TaMoCo3Ni3 (Amm2); DFT-r2SCAN; cell volume V: 184.9 Å³; number of atoms in the cell: 16; volume per atom: 11.55 Å³